First-principles data

CsBiGeS4 (P21/c) was studied in LAK, where its energy of formation equals -0.78 eV per atom.

PdPtAuZn intermetallic (F-43m) was studied in r²SCAN, where its colour CIELAB (L*) equals 81, its colour CIELAB (a*) equals -1, its colour CIELAB (b*) equals 3 and its colour CIELAB (C*) equals 3.

La3AgGeS7 (P63) (at 300 kelvin) was studied in r²SCAN, where its median speed (heat carriers along the best direction) equals 1.7 km/s and its median lifetime (heat carriers along the best direction) equals 11 ps.

Te2Se (P63/mmc) was studied in r2SCAN+rVV10, where its mean Bader charge (Te) equals 0.24 e and its mean Bader charge (Se) equals -0.49 e.

CsBiGeO4 (P21/m) was studied in r²SCAN, where its mean electron mass equals 1.10 electron masses.

Within r²SCAN, TiNbCu intermetallic (P4/nmm) is found to have an electrons per atom (filled shells, Ti 3d) of 2.9, a band centre from the Fermi level (filled shells, Ti 3d) of -1.55 eV, an electrons per atom (filled shells, Nb 4d) of 4.4, a band centre from the Fermi level (filled shells, Nb 4d) of -1.72 eV, an electrons per atom (filled shells, Cu 3d) of 9.7 and a band centre from the Fermi level (filled shells, Cu 3d) of -3.37 eV.

Within PBEsol, Fe4PtNi intermetallic (Cmmm) is found to have a lowest optical phonon at the zone centre (negative if imaginary) of 111.6 cm⁻¹.

Mg4PdAg2 intermetallic (R-3m) was studied in HSE06, where its calculated band gap equals 0.00 eV.